r2SCAN+U+rVV10 predicts that monoclinic WF5 (tungsten pentafluoride) (space group C2/c) has an energy above the convex hull of 66 meV per atom and a mass per unit volume of 5.65 g/cm3.